Bi2Si2O7 (C2/m) / HSE / conventional cell volume 306.5 Å³ / number of formula units Z 2 / volume per atom 13.93 Å³
SrTiV2O8 (P-3m1) / r2SCAN+D3(BJ) / conventional cell volume 173.0 Å³ / number of atoms in the cell 12
hexagonal PdBaAs (P-6m2) / r²SCAN / conventional cell volume (Z = 1) 78.61 Å³
rhombohedral LaSrPS (R3m) / SevenNet-0 (machine-learned potential) / conventional cell volume (hexagonal axes, Z = 3) 338.7 Å³
tetragonal TlRb3Cl4 (I4/mmm) / r²SCAN / conventional cell volume 565.3 Å³ / number of formula units Z 2
NbZr3N4 (P4/mmm) / GGA-PBEsol / conventional cell volume 91.73 Å³ / number of formula units Z 1
Hf2Zr3VN6 (C2) / GGA-PBEsol / conventional cell volume 268.6 Å³ / number of formula units Z 2
Na3LaY2Te6 (C2/m) / r2SCAN+rVV10 / conventional cell volume 771.4 Å³ / number of atoms in the cell 24 / volume per atom 32.14 Å³